AM05 predicts that epsilon-iron monosilicide has a P-wave velocity of 8.32 km/s, a speed of sound (shear) of 4.90 km/s and a θ_Debye of 735 K. Measurements on it find a Debye temperature of 680 K (B20, from elastic constants).
r2SCAN+rVV10 gives a-SiO2-Al2O3-B2O3 (molar ratio 81:12.5:6.5) (remark: a learned potential made the glass) a compressional wave velocity of 5.61 km/s and a transverse elastic wave velocity of 3.43 km/s.